DFT results

RhCuSe2 (R-3m)
functional: r2SCAN
volume of the conventional unit cell (hexagonal axes, 12 atoms): 253.1 Å³
volume per atom: 21.09 Å³

MgBaSbF (P4/nmm)
functional: r2SCAN
cell volume (8 atoms): 208.7 Å³

TiInBr3 (C2/m)
functional: r2SCAN+U+rVV10
unit cell volume (20 atoms): 598.2 Å³

InCd2AuSe4 (Cm)
functional: HSE06
unit-cell volume (16 atoms): 456.4 Å³

Co2Ni3 (R-3m)
functional: PBEsol
conventional cell volume (hexagonal axes): 156.0 Å³
number of atoms in the cell: 15

Mg2Sn3O8 (P63mc)
functional: HSE06
unit cell volume (26 atoms): 314.6 Å³

hafnium monoboride (P21/m)
functional: HSE06
unit cell volume (4 atoms): 51.75 Å³

ZnWN2 (P63mc)
functional: r2SCAN
conventional cell volume (8 atoms): 84.98 Å³

Al4CuRh3 (Pmmm)
functional: PBEsol
unit cell volume (Z = 1): 105.0 Å³
volume per atom: 13.13 Å³

AuYOTe (P4/nmm)
functional: r2SCAN
cell volume (8 atoms): 162.6 Å³
volume per atom: 20.32 Å³

Sr2ScTaO6 (I4/m)
functional: PBEsol
conventional cell volume (Z = 2): 258.2 Å³

Cs3Li2I5 (Imm2)
functional: PBEsol
unit cell volume: 798.3 Å³
number of formula units Z: 2
volume per atom: 39.91 Å³

In4Al2As3Bi3 (P3m1)
functional: PET-OMat-S (machine-learned potential)
conventional cell volume: 389.0 Å³
number of atoms in the cell: 12

Zn2HfTiO6 (R3)
functional: HSE06
unit-cell volume (hexagonal axes): 325.7 Å³
number of formula units Z: 3
volume per atom: 10.86 Å³

VCu3S2Se2 (Cmm2)
functional: r2SCAN
unit-cell volume (16 atoms): 328.9 Å³

BaSr2S3 (Immm)
functional: MACE-MPA-0 (machine-learned potential)
volume of the conventional unit cell (12 atoms): 359.2 Å³

AlB3PAs3 (Pm)
functional: PBEsol
unit cell volume (8 atoms): 121.2 Å³

AgMnTaS4 (Imma)
functional: r2SCAN
volume of the unit cell: 573.7 Å³
number of atoms in the cell: 28

Nb4MgO10 (P1)
functional: r2SCAN
conventional cell volume (Z = 1): 177.2 Å³
volume per atom: 11.81 Å³

Hf(CN2)Cl2 (Cmmm)
functional: r2SCAN
conventional cell volume: 275.9 Å³
number of formula units Z: 2

Ba3GaTiN4 (Cmcm)
functional: r2SCAN
volume of the unit cell: 805.0 Å³
number of atoms in the cell: 36

Cu2TiMg (Fm-3m)
functional: r2SCAN
unit cell volume: 229.9 Å³
number of atoms in the cell: 16

WNb2BaSe6 (P-6)
functional: r2SCAN
unit cell volume (10 atoms): 257.0 Å³

TaAgCs2Te4 (Fddd)
functional: r2SCAN+rVV10
unit cell volume: 2577 Å³
number of formula units Z: 8

Rb2GaCrCl6 (Fm-3m)
functional: r2SCAN+U
cell volume V (Z = 4): 1089 Å³

Li2TiGeO5 (P4/nmm)
functional: MACE-MPA-0 (machine-learned potential)
conventional cell volume: 203.2 Å³
number of formula units Z: 2

Nb6SeS (Pm-3)
functional: PBEsol
cell volume V: 128.3 Å³
number of formula units Z: 1

ULuO4 (P4/mmm)
functional: r2SCAN
cell volume V: 73.92 Å³
number of atoms in the cell: 6

ZnHgSe2 (P3m1)
functional: SevenNet-0 (machine-learned potential)
unit cell volume: 108.7 Å³
number of formula units Z: 1
volume per atom: 27.16 Å³

Co8RhPt (P4/m)
functional: HSE06
unit cell volume: 128.1 Å³
number of atoms in the cell: 10
volume per atom: 12.81 Å³

BiNa2Cs (Fm-3m)
functional: PBEsol
conventional cell volume (16 atoms): 536.2 Å³

ordered Ga2BiSe0.5S0.5 (I-4m2)
functional: SevenNet-0 (machine-learned potential)
unit cell volume: 385.6 Å³
number of atoms in the cell: 16
volume per atom: 24.10 Å³